DFT results

## AgCuAl2O4 (P-6m2), at 300 K
r2SCAN results
ω at 50% κ_ph accumulation: 144 1/cm
ω at 90% κ_ph accumulation: 401 1/cm

## CoHfNbSi2 (C2/m)
r2SCAN results
D(E_F): 0.47 per eV per atom